At the PET-OMat-S (machine-learned potential) level, ScGaIn2N4 (P-42m) shows a unit cell volume of 116.8 Å³ and a number of formula units Z of 1.

According to PBEsol, B1 RbF has a unit cell volume of 176.5 Å³, a number of atoms in the cell of 8 and a volume per atom of 22.06 Å³.

According to SevenNet-l3i5 (machine-learned potential), SnSi3 (P3m1) has a unit cell volume of 287.0 Å³ and a number of formula units Z of 3.

At the HSE06 level, LiSeAsS (Cm) shows a unit cell volume of 163.1 Å³, a number of formula units Z of 2 and a volume per atom of 20.39 Å³.

According to PBE+D3(BJ), Hf4S7Se (P3m1) has a unit cell volume of 264.4 Å³ and a number of atoms in the cell of 12.

According to PET-MAD-S 1.6 (machine-learned potential), V5Au (Cmmm) has a unit cell volume of 166.6 Å³ and a number of formula units Z of 2.

According to MACE-MPA-0 (machine-learned potential), GeCO4 (Cc) has a unit cell volume (Z = 4) of 314.6 Å³.

At the r2SCAN level, Zr4ZnGa3 (Pmm2) shows a unit cell volume of 153.8 Å³ and a number of formula units Z of 1.

At the r2SCAN level, Sc2Pd6B (P4/mmm) shows a unit cell volume of 136.0 Å³, a number of formula units Z of 1 and a volume per atom of 15.11 Å³.

According to PBEsol, Ca3InN (Pm-3m) has a unit cell volume of 116.2 Å³, a number of atoms in the cell of 5 and a volume per atom of 23.23 Å³.

At the rev-vdW-DF2 level, GeSSe (P21/c) shows a unit cell volume (12 atoms) of 307.9 Å³.

At the r2SCAN level, YMg16Al12 (I-43m) shows a unit cell volume of 1150 Å³ and a number of formula units Z of 2.

At the LDA level, VFeSb (F-43m) shows a unit cell volume of 184.8 Å³ and a number of atoms in the cell of 12.

According to rVV10, ZrPtSTeSe2 (Cm) has a unit cell volume of 582.0 Å³ and a number of atoms in the cell of 24.

According to r2SCAN, MgSiB4 (Immm) has a unit cell volume (Z = 2) of 107.9 Å³.

According to r2SCAN, K4P2O7 (C2) has a unit cell volume of 449.3 Å³ and a number of formula units Z of 2.

At the PET-OMAD-S (machine-learned potential) level, D024 ZrPd3 (P6_3/mmc) shows a unit cell volume of 250.0 Å³ and a number of atoms in the cell of 16.

According to TM, Y3Al2InN6 (C2/m) has a unit cell volume (Z = 2) of 300.9 Å³ and a volume per atom of 12.54 Å³.

At the HSE06 level, Ba4Sr3MgGe4 (Pm) shows a unit cell volume of 416.7 Å³, a number of atoms in the cell of 12 and a volume per atom of 34.73 Å³.

At the PBEsol level, LaYS2 (R3m) shows a unit cell volume (hexagonal axes) of 271.8 Å³ and a number of formula units Z of 3.

According to r2SCAN, PtTeO4 (P4_2/m) has a unit cell volume (Z = 2) of 192.1 Å³.

According to MACE-MPA-0+D3(BJ) (machine-learned potential), BiSb3P4Se4 (P1) has a unit cell volume (12 atoms) of 310.0 Å³.

At the revTPSS level, Heusler Fe2MnGe shows a unit cell volume of 178.1 Å³, a number of atoms in the cell of 16 and a volume per atom of 11.13 Å³.

At the PBEsol level, SnSiGe2 (Cm) shows a unit cell volume of 209.2 Å³, a number of formula units Z of 2 and a volume per atom of 26.15 Å³.